First-principles data

formula, symmetry, functional, result
AgIn2Sr, P4/mmm, PBEsol, volume of the unit cell 98.63 Å³; number of atoms in the cell 4; volume per atom 24.66 Å³
scheelite-type sodium rhenate(VII), -, PBEsol, volume of the unit cell 334.6 Å³; number of formula units Z 4
CuPt-type GaInAs2, -, PET-OMat-S (machine-learned potential), "volume of the unit cell (hexagonal axes, 12 atoms) 321.4 Å³"
RbCsH2, R-3m, PBEsol, "volume of the unit cell (hexagonal axes, 12 atoms) 336.4 Å³; volume per atom 28.03 Å³"
Mo5W3, C2, PBEsol, volume of the unit cell 247.0 Å³; number of atoms in the cell 16; volume per atom 15.44 Å³
GaCoRuGe, F-43m, PBEsol, volume of the unit cell (16 atoms) 201.7 Å³; volume per atom 12.60 Å³
InSbO4, Cmmm, HSE06, volume of the unit cell (12 atoms) 147.0 Å³; volume per atom 12.25 Å³
WOS, Cmmm, PBEsol, volume of the unit cell (12 atoms) 169.3 Å³; volume per atom 14.11 Å³
calcium tungsten oxide, P2/c, MACE-MPA-0 (machine-learned potential), volume of the unit cell (12 atoms) 163.5 Å³; volume per atom 13.62 Å³
Zr2Ge2SbTe, P4/nmm, r²SCAN, volume of the unit cell (12 atoms) 267.6 Å³
Ga5SbAs4, R3m, PET-OMat-S (machine-learned potential), volume of the unit cell (hexagonal axes) 751.3 Å³; number of formula units Z 3
SnBiYO6, I4mm, r2SCAN+rVV10, volume of the unit cell (18 atoms) 214.9 Å³; volume per atom 11.94 Å³
Sn2GeSeTe2, P3m1, MACE-MPA-0 (machine-learned potential), volume of the unit cell 180.6 Å³; number of formula units Z 1
AgHg2BSe4, I-4, PBEsol, volume of the unit cell (Z = 2) 375.7 Å³; volume per atom 23.48 Å³
Mg2TeS, P-4m2, AM05, volume of the unit cell 113.1 Å³; number of formula units Z 1
Mn2NCl, P3m1, AM05, volume of the unit cell 50.01 Å³; number of formula units Z 1